| compound | symmetry | system | functional | result |
|---|---|---|---|---|
| strontium bismuth zirconium oxide (SrBi2ZrO6) | R3 | Ge_Bi defect (site 2 of 2), 1 out of 8 | r²SCAN | theoretical gap between filled and empty levels 1.325 eV |
| gadolinium indium oxide (GdInO2) | C2/m | - | r²SCAN | volume 16.3 Å³ per atom |
| Ti4Co2AgIn4 intermetallic | P2/m | - | r²SCAN | elastic constant (C11) 182 GPa; elastic constant (C12) 61.4 GPa; elastic constant (C13) 69.8 GPa; elastic constant (C22) 179 GPa; elastic constant (C23) 67.3 GPa; elastic constant (C33) 194 GPa |
| AgRbBi2S4 | C2 | - | r2SCAN+rVV10 | theoretical smallest direct gap 1.524 eV |
| As3BiCa2Sr2Zn2 | Cm | - | HISS | volume 26.6 Å³ per atom |
| T′-phase CuNd2O4 | - | - | vdW-DF2 | energy of formation -2.88 eV per atom |
| InSbSe3 | P3m1 | - | r2SCAN+D3(BJ) | hole mass (harmonic mean over directions) 0.544 m_e |
| calcium silver rhenium oxide (CaAgReO5) | P4/nmm | - | r²SCAN | shear modulus 10 GPa; Young's modulus 27 GPa |
| PdAu5Ni4 intermetallic | Cmmm | - | PET-OMat-S (machine-learned potential) | shear modulus (Hill average) 37.44 GPa; Young's modulus (Hill average) 104.1 GPa; Poisson's ratio (Hill average) 0.390; longitudinal speed of sound in a polycrystal 3.734 km/s; transverse speed of sound in a polycrystal 1.586 km/s; elastic Debye temperature 217.4 K |
| NaMnVO4 | Cmcm | - | r2SCAN+U | energy of formation -2.32 eV per atom |
| SrCu4In intermetallic | F-43m | lattice fixed to that of CaCu4In | r²SCAN | theoretical band gap 0.00 eV |
| Al0.125Ga0.875N/In0.0625Al0.75Ga0.1875N on GaN(10−10) | - | - | HSE06 with spin–orbit coupling | electron barrier from the first layer into the second 0.459 eV; theoretical first layer's gap 3.418 eV; theoretical second layer's gap 4.212 eV |
| rutile O2Sn | P42/mnm | Si_Sn defect, at the chemical potential limit most favorable to the defect | r2SCAN with HSE06 band edges | formation energy with Fermi level at valence band top (charge +2) 1.30 eV; formation energy with Fermi level at valence band top (charge 0) 1.72 eV |
| Tl4AgSn3Br12 | Im-3m | - | r2SCAN+rVV10 | energy of formation -0.75 eV per atom |
| rubidium cerium bromide (RbCeBr5) | C2/c | - | r2SCAN+rVV10 shifted to the HSE06 gap | refractive index at 589 nm (at 10° from c) 2.08; refractive index at 589 nm (along b) 2.25; refractive index at 589 nm (nearly perpendicular to the bc plane) 2.29 |
| platinum selenide (PtSe4) | P21/c | at a temperature of 600 K | r2SCAN+rVV10 | frequency below which heat is carried in 100 nm grains (50%) 43 cm-1; frequency below which heat is carried in 100 nm grains (90%) 118 cm-1 |